Crystal & Symmetry & Method & Result \\
\hline
Heusler ScCo$_{2}$Sn & - & vdW-DF-C09 & cell volume 230.4 Å³; number of atoms in the cell 16; volume per atom 14.40 Å³ \\
Hf$_{3}$TaIn$_{2}$B$_{6}$ & No. 156 & r2SCAN & cell volume (Z = 1) 154.2 Å³ \\
Ba$_{2}$CdO$_{3}$ & No. 164 & r2SCAN & cell volume (6 atoms) 108.5 Å³; volume per atom 18.09 Å³ \\
KAg$_{2}$AsSe$_{4}$ & No. 121 & r2SCAN+rVV10 & cell volume (16 atoms) 420.5 Å³; volume per atom 26.28 Å³ \\
elpasolite-type K2NaGaF6 & Fm-3m & r2SCAN0 & cell volume (40 atoms) 545.2 Å³ \\
WIBr$_{2}$ & No. 38 & HSE06+D3 & cell volume (16 atoms) 471.5 Å³; volume per atom 29.47 Å³ \\
LaIr2Ga2 & I4/mmm & rev-vdW-DF2 & cell volume 189.6 Å³; number of atoms in the cell 10 \\
Pb$_{2}$GaNbO$_{6}$ & No. 225 & r2SCAN & cell volume (Z = 4) 502.2 Å³; volume per atom 12.55 Å³ \\
Cu2CrS4 & I-42m & r2SCAN+rVV10 & cell volume (14 atoms) 270.7 Å³ \\
In$_{3}$GaP$_{4}$ & No. 121 & r2SCAN+rVV10 & cell volume 384.2 Å³; number of formula units Z 2 \\
Mn$_{2}$CoNi$_{2}$ & No. 139 & r2SCAN & cell volume 118.2 Å³; number of formula units Z 2; volume per atom 11.82 Å³ \\
RbAlGe2Te6 & P1 & r2SCAN+rVV10 & cell volume (Z = 1) 348.7 Å³ \\
Ge$_{2}$Ga$_{2}$S$_{5}$ & No. 164 & LDA & cell volume 163.9 Å³; number of formula units Z 1; volume per atom 18.22 Å³ \\
Li$_{2}$SnSe$_{3}$ & No. 9 & r2SCAN+rVV10 & cell volume (Z = 4) 605.8 Å³ \\
Zr$_{2}$Cu$_{2}$Ga$_{3}$ & No. 63 & r2SCAN & cell volume 457.0 Å³; number of formula units Z 4 \\
Co & Im-3m & MACE-MPA-0 (machine-learned potential) & cell volume (2 atoms) 22.19 Å³ \\